DFT results

SrScAu2Ga2 (P-3m1) / r2SCAN / real part of the dielectric function at 633 nm 2.5 / imaginary dielectric function ε_2(633 nm) 18
beta-LiSn / r2SCAN / SC gap 0.068 meV / London penetration depth λ_L 49 nm / coherence length 1900 nm / electronic specific heat coefficient γ including electron-phonon enhancement 1.6 mJ/(K² mol of formula units) / total density of states at E_F (spin up + spin down) 0.23 per eV per atom / plasma energy ħω_p 4.9 eV
BNi3Y (Imma) / r2SCAN / maximum ρλ over the transport axes 30.7 ×10⁻¹⁶ Ω m²
La2RhGe2 (C2/m) / r2SCAN / real part of the dielectric function at 633 nm 2.6 / imaginary dielectric function ε_2(633 nm) 16
Ba3CoO5 (I4/mcm) / r2SCAN+U / heat of formation -2.4 eV atom⁻¹
Ba5O15Ta4 (P-3m1), (0001) surface plane / HSE06, as a correction to r2SCAN / surface HSE06 electron affinity 1.27 eV / ionization energy of the lowest-energy surface (HSE06) 5.91 eV
AsIn3Se6 (P-1) / r2SCAN and r2SCAN+rVV10 / high-frequency dielectric constant 8.67 / ε_ionic 7.77 / RI 2.95 / birefringence δ 0.280 / normal-incidence reflectance below the band gap 0.243 / electronic polarizability volume 46.8 Å³ per formula unit
Zr2SnSSe5 (Cm), +0.8% biaxial strain in the (001) plane / r2SCANh / computed E_g^dir 1.034 eV
C14H30N8O4Pt (P-1) / r2SCAN+rVV10 / mean Bader charge on platinum atoms 0.76 e / mean Bader charge on carbon atoms 0.66 e / mean Bader charge on oxygen atoms -1.24 e / mean Bader charge on nitrogen atoms -1.25 e / mean Bader charge on hydrogen atoms 0.17 e
AlGe4Pt3Sr2 (P-4m2) / r2SCAN / DOS at E_F with SOC 0.37 per eV per atom
SbSe3Y (P21/m), selenium on the antimony site (Se_Sb) / r2SCAN+rVV10 with HSE06 band edges / no. of unpaired electrons for defect charge +1 0.00 / no. of unpaired electrons for defect charge 0 1 / no. of unpaired electrons for defect charge -1 0.00 / no. of unpaired electrons for defect charge -3 0.00
BMg3N3 (P4/mmm), +1.2% shear deformation between [110] and [001] / r2SCAN (remark: without LO-TO splitting) / highest-frequency Γ mode without LO–TO splitting 1777 cm-1
Ag2Ga2Se3Te (C2), (001) surface plane, top layer Ag, then Te, from the bulk band edges / r2SCAN+rVV10 / surface ionization potential (IP) 5.3 eV
Cl8Li2Th (C2/m) / r2SCAN+rVV10 / computed monolayer energy gap 3.04 eV / computed minimum direct band gap of the monolayer 3.12 eV / computed monolayer bandgap with SOC 3.03 eV
CuIn2Sr8 (C2/m) / r2SCAN / size of the In NMR quadrupolar coupling C_Q 153 MHz / highest In NQR frequency 24.7 MHz
Be8PoTe9Zn2 (Pm), hydrogen at an interstitial site (H_i) / the study of a defect (r2SCAN+rVV10, against HSE06's band edges) / energy of formation of the defect with the Fermi energy at the gap centre, in the growth limit that favours it 1.28 eV
HfO3Rb2 (Pnma) / r2SCAN0 / computed energy band gap 5.4 eV
Au2Nb2Rh (Immm) / r2SCAN / interband imaginary permittivity ε″ at 0.5 eV 57 / interband imaginary permittivity ε″ at 0.75 eV 42 / interband imaginary permittivity ε″ at 1 eV 45 / interband imaginary permittivity ε″ at 1.25 eV 42 / interband imaginary permittivity ε″ at 1.5 eV 40 / interband imaginary permittivity ε″ at 2 eV 21
CrMo3Ru2 (R-3m), biaxially strained by +2.4% in the (11-20) plane, cell otherwise fixed / HISS / computed energy band gap 0.0 eV
cubic Cs2PbCl6(111)/α-GaGeTe(0001) / r2SCAN+rVV10 / work of separation 0.22 J m-2 / shortest nearest-neighbour distance across the interface 3.80 Å / dipole potential step across the interface 0.71 eV
C8H8BrNO2 (P21), +6.75% shear deformation between [100] and [010] / DD-r2SCANH / computed energy band gap 4.8 eV
La5Ge3 (P63/mcm) / r2SCAN / crystallographic density D_x 6.17 g/cm3 / energy relative to competing phases 45 meV per atom / atomization energy per atom 4.72 eV atom⁻¹ / Fermi-level density of states 0.68 per eV per atom
CeNpPSe (R3m) / r2SCAN / atomization energy per atom 5.40 eV atom⁻¹ / crystallographic density D_x 7.85 g/cm3 / formation energy E_f calculated with spin–orbit coupling (SOC) -1.839 eV atom⁻¹
β-N4Si3, interstitial gold (Au_i) diffusion, q=+1 / HSE06 (remark: this method missed its lab check) / energy barrier to migration along [0 0 1] 0.22 eV